[r2SCAN+D4] gallium niobium chloride (GaNbCl7) (Immm): calculated density = 2.68 g/cm3, formation energy ΔE_cp relative to the most competing phases = 7 meV per atom
[r2SCAN+rVV10] thallium copper fluoride (TlCuF3) (I4/mcm): calculated density = 7.71 g/cm3, formation energy ΔE_cp relative to the most competing phases = -33 meV per atom, cohesive energy of the solid = 3.76 eV atom⁻¹
[DFT-PBE] cerium iridium silicide (CeIr2Si2) (I4/mmm): calculated density = 11.32 g/cm3, formation energy ΔE_cp relative to the most competing phases = 7 meV per atom, cohesive energy of the solid = 6.67 eV atom⁻¹, total DOS at the Fermi energy = 0.82 per eV per atom
[r2SCAN+rVV10] cadmium zinc selenide (Cd3ZnSe4) (I-42m): calculated density = 5.57 g/cm3, formation energy ΔE_cp relative to the most competing phases = 5 meV per atom, cohesive energy of the solid = 2.81 eV atom⁻¹